Simulation summary

Ge2Si in I41/amd, -1% biaxial strain in the (110) plane by DFT (r2SCAN) → elastic strain energy 2.336 meV atom⁻¹, average of the two in-plane principal stresses (tension taken as positive) -1.620 GPa
CdMgS₂Se₂Zn₂ in C2, biaxially strained by -2.25% in the (001) plane, cell otherwise fixed by DFT (PBEsol) → elastic strain energy 10.51 meV atom⁻¹, average of the two in-plane principal stresses (tension taken as positive) -3.416 GPa
titanium disulfide, nanosheet, both in-plane lattice constants changed by +3% by GFN1-xTB (tight binding) → elastic strain energy 11.16 meV atom⁻¹, avg. in-plane σ_2D (tension > 0) 1.581 N/m
In₂MnO₆Sn in R3, +3% equibiaxial strain in (101̄0) by PET-OMat-S (machine-learned potential) → elastic strain energy 14.49 meV atom⁻¹, average of the two in-plane principal stresses (tension taken as positive) 5.890 GPa
Ga₂Y₃Zn in I4/mmm, +3% equibiaxial strain in (001) by SevenNet-0 (machine-learned potential) → elastic strain energy 8.756 meV atom⁻¹, average of the two in-plane principal stresses (tension taken as positive) 2.045 GPa
InGa2N3 in P3m1, +2.4% biaxial strain in the (0001) plane, other dimensions held by PBEsol+D3(BJ) → elastic strain energy 16.33 meV atom⁻¹, average of the two in-plane principal stresses (tension taken as positive) 8.177 GPa
CaS₂Sn in P4/mmm, -1.5% equibiaxial strain in (001) by SevenNet-0 (machine-learned potential) → elastic strain energy 3.644 meV atom⁻¹, average of the two in-plane principal stresses (tension taken as positive) -1.649 GPa
chalcopyrite copper indium sulfide, +2% equibiaxial strain in (001) by DFT (r2SCAN) → elastic strain energy 3.691 meV atom⁻¹, average of the two in-plane principal stresses (tension taken as positive) 1.380 GPa
sodium chromate in R3̄, -1% equibiaxial strain in (0001) by DFT (r2SCAN) → elastic strain energy 0.724 meV atom⁻¹, average of the two in-plane principal stresses (tension taken as positive) -0.790 GPa
At₃CsRb₂ in P3̄m1, biaxially strained by +1% in the (0001) plane, cell otherwise fixed by DFT (r2SCAN) → elastic strain energy 0.701 meV atom⁻¹, average of the two in-plane principal stresses (tension taken as positive) 0.193 GPa
GaInPSb in P222₁, +1% equibiaxial strain in (001) by PET-OMat-S+D3(BJ) (machine-learned potential) → elastic strain energy 1.342 meV atom⁻¹, average of the two in-plane principal stresses (tension taken as positive) 0.759 GPa
C₃GeSi₃Sn in Cm, +0.5% equibiaxial strain in (010) by DFT (r2SCAN) → elastic strain energy 0.713 meV atom⁻¹, average of the two in-plane principal stresses (tension taken as positive) 1.728 GPa
AlIn₃S₆ in Cm, +3.6% shear deformation between [100] and [010] by CHGNet 0.3.0+D3(BJ) (machine-learned potential) (remark: doubtful: the cells may differ in a second way, such as a distortion that only some of them made, so their differences needn't come from the stated change) → elastic strain energy 0.303 meV atom⁻¹, σ_shear 0.250 GPa
Ag₅Sc in C2/m, +2% equibiaxial strain in (010) by DFT (PBEsol) (remark: doubtful) → elastic strain energy 2.421 meV atom⁻¹
ε-bismuth oxide in Pccn, +2% axial strain in the [100] direction by SevenNet-0+D3(BJ) (machine-learned potential) → elastic strain energy 0.618 meV atom⁻¹, uniaxial stress (tension positive) 0.548 GPa
AgCl₆LaRb₂ in Fm3̄m, -1.5% equibiaxial strain in (110) by DFT (PBEsol) → elastic strain energy 1.273 meV atom⁻¹, average of the two in-plane principal stresses (tension taken as positive) -0.469 GPa
F₆NiPt in R3̄, +0.75% equibiaxial strain in (101̄0) by SevenNet-0 (machine-learned potential) → elastic strain energy 0.325 meV atom⁻¹, average of the two in-plane principal stresses (tension taken as positive) 0.545 GPa
Hg₂S₅Zn₃ in R3m, -1% axial strain in the [11̄00] direction by PET-OMAD-S (machine-learned potential) → elastic strain energy 0.404 meV atom⁻¹, uniaxial stress (tension positive) -0.614 GPa
CGeHfNb in P3̄m1, +1.2% equibiaxial strain in (112̄0) by PET-OMat-S (machine-learned potential) → elastic strain energy 4.739 meV atom⁻¹, average of the two in-plane principal stresses (tension taken as positive) 4.033 GPa
Ga5AlAs4Sb2 in P3m1, +1.2% biaxial strain in the (0001) plane by N12 → elastic strain energy 2.770 meV atom⁻¹, average of the two in-plane principal stresses (tension taken as positive) 1.636 GPa
AlInO₃ in R3c, biaxially strained by -3% in the (101̄0) plane, cell otherwise fixed by DFT (PBEsol) → elastic strain energy 24.79 meV atom⁻¹, average of the two in-plane principal stresses (tension taken as positive) -13.80 GPa
gallium(III) telluride in I4₁md, +0.75% equibiaxial strain in (001) by DFT (LDA) → elastic strain energy 0.682 meV atom⁻¹, average of the two in-plane principal stresses (tension taken as positive) 0.470 GPa
GaAl4AsSb4 in R3m, +3% biaxial strain in the (0001) plane by DFT (r2SCAN) → elastic strain energy 18.44 meV atom⁻¹, average of the two in-plane principal stresses (tension taken as positive) 3.352 GPa
MoReSe₆Ta in Cm, +2.25% shear deformation between [001] and [010] by r²SCAN+D3(BJ) → elastic strain energy 1.398 meV atom⁻¹, σ_shear 0.955 GPa
β-cristobalite silica in I4̄2d, -1.2% equibiaxial strain in (100) by PET-MAD-S 1.6 (machine-learned potential) → elastic strain energy 1.362 meV atom⁻¹, average of the two in-plane principal stresses (tension taken as positive) -1.485 GPa
C₃GeSi₄ in P4̄3m, biaxially strained by +3% in the (001) plane, cell otherwise fixed by DFT (LDA) → elastic strain energy 25.94 meV atom⁻¹, average of the two in-plane principal stresses (tension taken as positive) 10.68 GPa
CdLi₂S₄Sn in I4̄2m, -3% equibiaxial strain in (001) by DFT (PBEsol) → elastic strain energy 7.386 meV atom⁻¹, average of the two in-plane principal stresses (tension taken as positive) -1.834 GPa
ScTaO4 in P21, +1.5% shear strain between [100] and [010] by DFT (r2SCAN) → elastic strain energy 1.133 meV atom⁻¹, σ_shear 2.179 GPa
hexagonal chromium disilicide, -1% axial strain in the [112̄0] direction by SCAN+rVV10 → elastic strain energy 1.512 meV atom⁻¹, uniaxial stress (tension positive) -4.150 GPa
KO₄TaTl₂ in Cm, -1.5% equibiaxial strain in (001) by DFT (PBEsol) → elastic strain energy 1.544 meV atom⁻¹, average of the two in-plane principal stresses (tension taken as positive) -0.804 GPa
FeSi-type ruthenium monosilicide, -1% axial strain in the [110] direction by PET-MAD-S 1.6 (machine-learned potential) → elastic strain energy 0.866 meV atom⁻¹, uniaxial stress (tension positive) -2.057 GPa
Ag₂Rh₅ in I4/mmm, +1% axial strain in the [001] direction by PET-OMat-S (machine-learned potential) → elastic strain energy 0.755 meV atom⁻¹, uniaxial stress (tension positive) 1.587 GPa